Simulation summary

- Cr2S4V [Cm]: r²SCAN calculated smallest direct gap 0.45 eV
- AcClH2O2 [P21/m]: r²SCAN calculated smallest direct gap 5.55 eV, calculated E_gap with SO coupling 5.49 eV